Computed values

crystal  space group  method  result
Ti3VC3N  #8  GFN1-xTB (tight binding)  cell volume (16 atoms) 146.0 Å³
BaAgSn6  P4/mmm  PET-MAD-S 1.6 (machine-learned potential)  cell volume (Z = 1) 242.3 Å³; volume per atom 30.29 Å³
lithium lead tin oxide (Li2PbSnO4)  #187  MACE-MPA-0 (machine-learned potential)  volume of the conventional unit cell (8 atoms) 116.5 Å³
Ga7NSb6  #160  DFT-PBEsol  unit cell volume (hexagonal axes, Z = 3) 1097 Å³